[r2SCAN] BaNbF6 in P-1: elastic constant C45 = -3.8 GPa, elastic constant C46 = 6.0 GPa, elastic constant C56 = -3.3 GPa
[PBEsol] NaPtPS4 in I4/mcm, at 1 GPa: lowest optical-branch frequency at the BZ center (negative for an imaginary mode) = 56.04 1/cm, orientationally averaged electronic relative permittivity ε_r,∞ = 5.972, n_avg (long-wavelength limit, mean over directions) = 2.444